Simulation summary

Calculations on HgCoAlO₄ (space group Imma) with PBE yield a rigidity modulus of 53 GPa and a Young's modulus E of 144 GPa.